Calculated properties

| Formula | Symmetry | System | Functional | Result |
|---|---|---|---|---|
| Li3Hg2SbO6 | C2/m | 121Sb Mössbauer resonance | r²SCAN | isomer shift against InSb (Sb) 7.34 mm/s; quadrupole coupling (Sb) -1.32 mm/s; field gradient Vzz (Sb) 3.01 ×10²¹ V/m²; field gradient's asymmetry (Sb) 0.40 |
| FeAlO(PO4) | P2_1/c | - | r²SCAN+U | bulk modulus 91 GPa |